Crystal; Space group; System; Functional; Remark; Result
BiCr2SbO8; Cmmm; -; r2SCAN+U; -; "Sb 5s orbital occupancy per atom 0.7; occupied Sb 5s band centre relative to the VBM -8.98 eV; Sb 5p orbital occupancy per atom 1.0; occupied Sb 5p band centre relative to the VBM -5.70 eV; O 2p orbital occupancy per atom 5.0; occupied O 2p band centre relative to the VBM -3.46 eV"
glassy LaHfO (atomic ratio La:Hf:O = 18.2:18.2:63.6); -; vacancy on the O site, mean over sites; r2SCAN meta-GGA; "the same calculation in HSE06 failed its lab check; a learned potential made the glass"; "(2+/+) thermodynamic transition level above the valence band edge 2.98 eV; (+/0) thermodynamic transition level above the valence band edge 3.34 eV; (0/−) thermodynamic transition level above the valence band edge 3.78 eV; (−/2−) thermodynamic transition level above the valence band edge 4.02 eV; (0/2−) thermodynamic transition level above the valence band edge 3.90 eV"
C18H32N8O2; P-1; -; r2SCAN+rVV10; -; "Pugh's ratio B/G 2.32; longitudinal wave velocity 4.16 km s⁻¹; shear wave velocity 2.18 km s⁻¹; mean sound speed 2.44 km s⁻¹; Debye temperature TD 358 K; minimum phonon thermal conductivity 1.2 W/mK"
La2Mn2N5; I4/mmm; -; r2SCAN meta-GGA; -; crystallographic density Dx 6.66 g/cm^3
magnesium sulphide; P63/mmc; -; DD-r2SCANH; -; calculated electronic band gap 5.07 eV
Y5Te5S2; C2/m; -; r2SCAN+rVV10; -; "average QTAIM atomic volume of Y 16.2 Å^3; average QTAIM atomic volume of Te 40.4 Å^3; average QTAIM atomic volume of S 31.6 Å^3"
CuPd2F6; C2/c; -; HSE06 hybrid DFT; -; maximum absolute local magnetic moment on Cu (atomic-sphere integration) 0.78 Bohr magnetons
MnNi6Al; P4/mmm; on the lattice of MnNi6In; MS1; -; calculated electronic band gap 0.00 eV